Simulation summary

Compound; Symmetry; Functional; Linear specific heat coefficient γ [mJ/(mol K²)]
Ni5Cu; P-6m2, #187; PBEsol+DMFT; 131.22